First-principles data

Calculations on NiCaF4 (space group C2/c, #15) with r2SCAN+U yield a cell volume V of 297.8 Å³ and a number of atoms in the cell of 24. Calculations on Al3Ti (space group C2/m, #12) with DFT (r2SCAN) yield a cell volume V of 259.5 Å³ and a number of formula units Z of 4. Calculations on IrKS2 (space group R3m, #160) with DFT (LDA) yield a cell volume V (hexagonal axes, 12 atoms) of 228.7 Å³. Calculations on CoMgNa2F7 (space group Imma, #74) with PBE+U yield a cell volume V (Z = 4) of 559.7 Å³. With PET-MAD-S 1.6 (machine-learned potential), we obtain for In4SeS3 (space group Pm, #6) (remark: doubtful: it relaxed to a cell whose proportions differ from the given one's by over 8%) a cell volume V of 203.3 Å³ and a number of formula units Z of 1. With r2SCAN+rVV10, we obtain for GeBiSbTe4 (space group R-3m) a cell volume V (hexagonal axes, Z = 6) of 1335 Å³. With DFT-PBEsol, we obtain for Al5B2P2Sb5 (space group R3m, #160) a cell volume V (hexagonal axes) of 987.3 Å³ and a number of atoms in the cell of 42. With DFT-PBEsol, we obtain for GaInZnNi3 (space group P-6m2, #187) a cell volume V (6 atoms) of 87.78 Å³. Calculations on V3S4 (space group C2/m, #12) with DFT (r2SCAN) yield a cell volume V of 232.5 Å³ and a number of formula units Z of 2. Calculations on BiIn (space group F-43m, #216) with optPBE-vdW yield a cell volume V of 324.4 Å³ and a number of formula units Z of 4. Calculations on PbMgF6 (space group P4/mmm, #123) with DFT (r2SCAN) yield a cell volume V (8 atoms) of 141.4 Å³. With hybrid DFT (HSE06), we obtain for BiCa4Te2Br (space group I4/mmm, #139) a cell volume V (Z = 2) of 518.9 Å³. Calculations on Th2LiN3 (space group Immm, #71) with r2SCAN+rVV10 yield a cell volume V of 198.5 Å³ and a number of atoms in the cell of 12. Calculations on GaNaH4 (space group Cmcm, #63) with r2SCAN+rVV10 yield a cell volume V of 303.1 Å³, a number of atoms in the cell of 24 and a volume per atom of 12.63 Å³. Calculations on GaNiCo2Y4 (space group Pmm2, #25) with DFT-PBEsol yield a cell volume V (8 atoms) of 160.4 Å³. Calculations on ullmannite-type IrSbSe (space group P213, #198) with SevenNet-l3i5 (machine-learned potential) yield a cell volume V of 246.7 Å³, a number of atoms in the cell of 12 and a volume per atom of 20.56 Å³. Calculations on 3C-SiC (space group F-43m) with DFT (LDA) yield a cell volume V (8 atoms) of 81.64 Å³ and a volume per atom of 10.20 Å³. Calculations on Sn2Ge3 (space group R-3m, #166) with DFT (LDA) yield a cell volume V (hexagonal axes) of 813.4 Å³ and a number of formula units Z of 6. Calculations on La2CoCuGa6 (space group P4mm) with DFT (r2SCAN) yield a cell volume V (Z = 1) of 190.1 Å³ and a volume per atom of 19.01 Å³. Calculations on SrO2 (space group I4/mmm, #139) with PET-OMATPES (a learned potential that was trained on r2SCAN), at its own relaxed structure and not DFT's yield a cell volume V (6 atoms) of 84.06 Å³ and a volume per atom of 14.01 Å³. With DFT (r2SCAN), we obtain for Bi3NiTh5 (space group P63/mcm, #193) a cell volume V of 525.2 Å³, a number of formula units Z of 2 and a volume per atom of 29.18 Å³. Calculations on Ni4Co5MgY2 (space group R3m, #160) with DFT-PBEsol yield a cell volume V (hexagonal axes, Z = 3) of 482.8 Å³. With DFT (r2SCAN), we obtain for MoScN2 (space group P63/mmc, #194) a cell volume V (Z = 4) of 168.2 Å³. With DFT-PBE, we obtain for NaTl-type LiCd (space group Fd-3m) a cell volume V of 298.8 Å³ and a number of formula units Z of 8.